Calculated properties

compound	space group	system	method	remark	result
Ba3Bi6PbSe13	P21/m, no. 11	-	r²SCAN+rVV10	-	average Ba Bader charge 1.46 e; average Pb Bader charge 0.98 e; average Bi Bader charge 1.13 e; average Se Bader charge -0.93 e
Br4Cs2I2Ti	I4/mmm, no. 139	-	r²SCAN+rVV10	-	Br-site V_zz 17.4 ×10²¹ V/m²; electric field gradient asymmetry η at the bromine nucleus 0.06; size of the Br NMR quadrupolar coupling C_Q 130 MHz; max. NQR freq. (Br) 65.1 MHz
Ni6GeSi	P4/mmm	-	r2SCAN meta-GGA	-	modulus of rigidity 108 GPa; modulus of elasticity 279 GPa
C9H9Br2CuN2	C2/m, no. 12	-	HSE06 + SOC	The electrons are so heavy that they may hop rather than move in bands, which the calculation assumes	intrinsic Seebeck coefficient at 600 K with DOS scattering -969 uV/K; intrinsic Seebeck coefficient at 900 K with DOS scattering -702 uV/K
Ca5Ga2N4	Cmce, no. 64	evaluated at temperature T = 300 K	r2SCAN meta-GGA	metallic, and in good metals electrons carry most of the heat; the lattice part leaves out scattering by electrons, so may be too high	lattice thermal conductivity along the a axis 5.1 W m⁻¹ K⁻¹; lattice thermal conductivity along the b axis 5.5 W m⁻¹ K⁻¹; lattice thermal conductivity along the c axis 4.1 W m⁻¹ K⁻¹
LiLuNiSn	F-43m	neutral O interstitial, 32-atom cell, from the pure elements	r²SCAN+rVV10	-	E_f -2.3 eV
K2C4O2S2·2H2O	P21/c, no. 14	-	r²SCAN+rVV10	-	E_f -0.8 eV atom⁻¹
Pd2PtTi	Amm2, no. 38	-	r2SCAN meta-GGA	-	lightness (L*) 83; a* value 1; b* -1; chroma (C*_ab) 2
NNa5O4W	Cmc21, no. 36	-	r2SCAN meta-GGA	-	formation energy relative to the convex hull 0.0 meV per atom; crystal binding energy relative to isolated atoms 4.40 eV atom⁻¹; ρ 4.20 g/cm^3; formation energy with SOC -1.714 eV atom⁻¹
ordered Mg0.5Hg0.5S0.75Se0.25	C2/m, no. 12	-	SevenNet-0 (machine-learned potential)	-	maximum zone-centre phonon frequency ω_max of the modelled cell 325.1 cm-1
NaCeSnCl6	P-31c	-	r²SCAN+U	-	Ce atomic magnetic moment μ(Ce) 0.99 μ_B
NiSb2O4	P42/mbc	-	r²SCAN+U	-	largest phonon frequency in the Brillouin zone 740 cm-1; phonon band center 321 cm-1; T_D derived from the average phonon frequency 616 K; widest gap in the phonon density of states 42 cm-1; vibrational zero-point energy 59.7 meV per atom; constant-volume specific heat (Cv, 298 K) 0.379 kJ/(kg K)